Calculations on ThNi$_2$Rh$_3$ [P6/mmm] with r2SCAN meta-GGA yield a net moment of 0.0 μB/atom.